[r2SCAN+D3(BJ)] TiZr2HfSe8 in P2/m: conventional cell volume = 294.1 Å³, number of formula units Z = 1
[HSE06] CdPb7Cs8O12 in R3: conventional cell volume (hexagonal axes, 84 atoms) = 2339 Å³, volume per atom = 27.85 Å³
[r²SCAN] LaMn4Si2 in P42/mnm: conventional cell volume = 243.5 Å³, number of formula units Z = 2
[r2SCAN+U] Mg3Cr2O8 in Cmce: conventional cell volume (Z = 4) = 565.2 Å³
[r²SCAN] TaPaRb2O6 in Imma: conventional cell volume = 689.2 Å³, number of atoms in the cell = 40
[PBEsol] MgBa2F6 in I4/mmm: conventional cell volume (Z = 2) = 265.0 Å³
[SevenNet-0 (machine-learned potential)] Mg3Cd in Pm-3m: conventional cell volume = 88.38 Å³, number of formula units Z = 1
[HSE06] Cu3Ni2 in P-3m1: conventional cell volume = 63.77 Å³, number of formula units Z = 1, volume per atom = 12.75 Å³
[r²SCAN] Sc4Zr3Ge2N10 in P-3m1: conventional cell volume = 224.6 Å³, number of formula units Z = 1, volume per atom = 11.82 Å³
[r²SCAN] ZnRu2Se4S in Pca21: conventional cell volume = 576.6 Å³, number of formula units Z = 4
[PBEsol] YCa2CP in P4/mmm: conventional cell volume = 107.9 Å³, number of formula units Z = 1, volume per atom = 21.57 Å³
[r²SCAN] Ni3Ag2CuO6 in C2/m: conventional cell volume (Z = 2) = 263.1 Å³
[vdW-DF2] tetradymite (Bi2Te2S): conventional cell volume (hexagonal axes, Z = 3) = 543.7 Å³
[PBEsol] Ti2TaMoSi4 in Pmm2: conventional cell volume = 117.5 Å³, number of atoms in the cell = 8, volume per atom = 14.69 Å³
[r2SCAN+rVV10] HfTeSe4 in Cmc21: conventional cell volume = 665.5 Å³, number of formula units Z = 4
[r²SCAN] Ga4SbAs3 in P3m1: conventional cell volume = 194.3 Å³, number of formula units Z = 1
[r²SCAN] In3BN4 in P-6m2: conventional cell volume = 107.9 Å³, number of atoms in the cell = 8
[HSE06] DyRbTe2 in R-3m: conventional cell volume (hexagonal axes) = 450.0 Å³, number of formula units Z = 3
[r²SCAN] Pt2Mg2Ca in P4/mmm: conventional cell volume = 102.4 Å³, number of formula units Z = 1, volume per atom = 20.48 Å³
[r2SCAN+rVV10] Ge4Te5 in P-3m1: conventional cell volume = 244.5 Å³, number of atoms in the cell = 9
[HSE06] Ba3Si6O9N4 in P3: conventional cell volume (Z = 1) = 310.9 Å³, volume per atom = 14.13 Å³
[PBEsol] ZnCdSSe in R3m: conventional cell volume (hexagonal axes, 12 atoms) = 281.1 Å³
[PET-OMAD-S (machine-learned potential)] Bi2TlGa in Ama2: conventional cell volume (Z = 8) = 1139 Å³
[r²SCAN] ZnY2GeO6 in P-1: conventional cell volume (Z = 8) = 984.8 Å³